Simulation summary

In3PSb2 in P3m1
functional: PET-OMat-S (machine-learned potential)
remark: without LO-TO splitting
highest phonon wavenumber at q = 0 (without LO–TO splitting): 277 cm⁻¹

C4SiV2W in #156
functional: HSE
remark: without LO-TO splitting
highest phonon wavenumber at q = 0 (without LO–TO splitting): 796 cm⁻¹